Computed values

## ScMg3B8 (P6/mmm, No. 191)
DFT (PBEsol) results
line resistivity at 8 nm linewidth and 300 K (square cross-section): 23.6 μΩ·cm